- tetragonal AlCu$_5$Ga$_2$ (space group #139): DFT-r2SCAN hull distance 62 meV per atom, atomization energy per atom 3.70 eV/atom, electronic density of states at the Fermi level N(E$_F$) 0.21 per eV per atom, unenhanced Sommerfeld coefficient γ 3.84 mJ/(mol K²), mass density 7.97 g cm⁻³
- Pd2In with Au on 6 of 16 Pd sites: DFT-r2SCAN (V$_{compound}$ − V$_{elements}$)/V$_{elements}$ -10.7 %, ΔH$_f$ -0.455 eV/atom, ΔE vs. competing phases -0.016 eV/atom
- Hf2Fe7 (space group C2/m): r²SCAN, harmonic upper edge divided by lower edge of the lowest-frequency gap in the r2SCAN phonon spectrum (set to 1 without a gap) 1, zero-point energy E$_{ZP}$ from r2SCAN phonons 35.9 meV per atom, vibrational entropy S$_{vib}$ at 298 K (r2SCAN) 267.3 J/(mol K)
- D019 WCo3 (space group P63/mmc), -2% uniaxial strain along [0001]: PBEsol+DMFT Sommerfeld coefficient γ 16.400 mJ/(mol K²)
- tetragonal Ag$_2$Pd$_9$Y (space group #123): DFT-r2SCAN hull distance 18 meV per atom, atomization energy per atom 4.20 eV/atom, electronic density of states at the Fermi level N(E$_F$) 0.87 per eV per atom, unenhanced Sommerfeld coefficient γ 24.6 mJ/(mol K²), mass density 10.89 g cm⁻³
- tetragonal O$_2$Zr, at 10 GPa: DFT-PBEsol lowest zone-centre optic mode frequency (negative when imaginary) 152.4 1/cm, mean coefficient of linear thermal expansion at T = 300 K 7.412 ×10⁻⁶ K⁻¹, basal-plane linear expansion coefficient α$_⊥$ at 300 K 6.876 ×10⁻⁶ K⁻¹, α$_c$ at 300 K 8.486 ×10⁻⁶ K⁻¹, thermodynamic Grüneisen parameter γ$_{th}$ at 300 K 1.843, isobaric heat capacity at 300 K 55.86 J/(mol K) [measured: O2Zr (tetragonal (Y-TZP), P42/nmc) at ambient pressure: linear thermal expansion coefficient 10 10⁻⁶/K (ceramic, yttria-stabilised); O2Zr (tetragonal, P42/nmc) at ambient pressure: linear thermal expansion coefficient 10 10⁻⁶/K (ceramic, yttria-stabilised (Y-TZP)), linear thermal expansion coefficient 11.4 10⁻⁶/K (along c, yttria-stabilised), heat capacity 51.6 J/(mol K) (ceramic, 298 K)]
- trigonal Mo$_3$S$_4$Se$_4$W (space group #156): r²SCAN+rVV10 Cv (T = 50 K) 43 J/(mol K), Cv (T = 100 K) 130 J/(mol K), Cv (T = 200 K) 228 J/(mol K), Cv (T = 298 K) 263 J/(mol K), Cv (T = 600 K) 289 J/(mol K), Cv (T = 1000 K) 295 J/(mol K)
- Sr3Rh3Sn (space group Cmcm): DFT-r2SCAN hull distance 16 meV per atom, atomization energy per atom 4.04 eV/atom, electronic density of states at the Fermi level N(E$_F$) 0.55 per eV per atom, unenhanced Sommerfeld coefficient γ 9.10 mJ/(mol K²), mass density 6.55 g cm⁻³, SOC-corrected formation energy -0.467 eV/atom
- Ru3Ag2Co7 (space group P3m1): PBEsol+DMFT Sommerfeld coefficient γ 144.6 mJ/(mol K²)
- O3-type CrNaO$_2$: r²SCAN+U Cv (T = 50 K) 4.0 J/(mol K), Cv (T = 100 K) 22.8 J/(mol K), Cv (T = 200 K) 57.6 J/(mol K), Cv (T = 298 K) 75.6 J/(mol K), Cv (T = 600 K) 92.8 J/(mol K), Cv (T = 1000 K) 97.2 J/(mol K)
- tetragonal AgCu$_2$Pd$_9$ (space group #123): DFT-r2SCAN hull distance 7 meV per atom, atomization energy per atom 4.01 eV/atom, electronic density of states at the Fermi level N(E$_F$) 1.08 per eV per atom, unenhanced Sommerfeld coefficient γ 30.6 mJ/(mol K²), mass density 11.33 g cm⁻³
- Hf2MoGe2 (space group P4/mbm): PBEsol+DMFT Sommerfeld coefficient γ 3.290 mJ/(mol K²)
- monoclinic AlV$_6$W$_2$ (space group #12): DFT-r2SCAN hull distance 93 meV per atom, atomization energy per atom 5.35 eV/atom, electronic density of states at the Fermi level N(E$_F$) 1.00 per eV per atom, unenhanced Sommerfeld coefficient γ 21.24 mJ/(mol K²), mass density 9.18 g cm⁻³, SOC-corrected formation energy -0.063 eV/atom
- amorphous Ge27Si5Se47Te21: r²SCAN+rVV10 (remark: a learned potential made the glass) vibrational entropy at 300 K 4.94 k_B per atom, ZPVE 28.0 meV per atom
- hexagonal CaRh$_3$Sn$_2$ (space group #191): PBEsol+DMFT Sommerfeld coefficient γ 7.944 mJ/(mol K²)
- tetragonal Au$_3$Ba$_2$Ge$_4$Sn (space group #115): DFT-r2SCAN hull distance 44 meV per atom, atomization energy per atom 3.80 eV/atom, electronic density of states at the Fermi level N(E$_F$) 0.34 per eV per atom, unenhanced Sommerfeld coefficient γ 7.9 mJ/(mol K²), mass density 8.98 g cm⁻³, SOC-corrected formation energy -0.504 eV/atom
- trigonal NbSSe$_3$W (space group #156): PBEsol+DMFT Sommerfeld coefficient γ 7.908 mJ/(mol K²)
- In$_5$Ti$_2$, (100) thin film, about 10 Å thick, with Cd for the outermost In: PBEsol+DMFT Sommerfeld coefficient γ 29.057 mJ/(mol K²)
- trigonal AgAuF (space group #156): DFT-r2SCAN hull distance 76 meV per atom, atomization energy per atom 3.09 eV/atom, electronic density of states at the Fermi level N(E$_F$) 0.12 per eV per atom, unenhanced Sommerfeld coefficient γ 0.84 mJ/(mol K²), mass density 11.99 g cm⁻³, SOC-corrected formation energy -0.685 eV/atom
- orthorhombic S$_4$Sb$_2$Yb (space group #62): DFT-r2SCAN hull distance 64 meV per atom, atomization energy per atom 3.58 eV/atom, electronic density of states at the Fermi level N(E$_F$) 0.72 per eV per atom, unenhanced Sommerfeld coefficient γ 11.90 mJ/(mol K²), mass density 5.34 g cm⁻³, SOC-corrected formation energy -0.874 eV/atom
- monoclinic As$_2$BiSb$_3$Y$_6$ (space group #12): r²SCAN+rVV10 hull distance 29 meV per atom, atomization energy per atom 5.07 eV/atom, electronic density of states at the Fermi level N(E$_F$) 0.12 per eV per atom, unenhanced Sommerfeld coefficient γ 3.4 mJ/(mol K²), mass density 6.20 g cm⁻³, SOC-corrected formation energy -1.473 eV/atom
- tetragonal As$_3$RbZn$_4$ (space group #123): DFT-r2SCAN Cv (T = 50 K) 91.2 J/(mol K), Cv (T = 100 K) 152.0 J/(mol K), Cv (T = 200 K) 184.8 J/(mol K), Cv (T = 298 K) 192.8 J/(mol K), Cv (T = 600 K) 197.6 J/(mol K), Cv (T = 1000 K) 199.2 J/(mol K)
- trigonal C$_2$Nb$_3$P$_2$Sc (space group #156), +1% uniaxial strain along [1-100]: PBEsol+DMFT Sommerfeld coefficient γ 4.624 mJ/(mol K²)
- hexagonal GeNi$_6$Zn$_2$ (space group #189), (10$\bar{1}$0) facet, 11.7 Å film: PBEsol+DMFT Sommerfeld coefficient γ 28.620 mJ/(mol K²)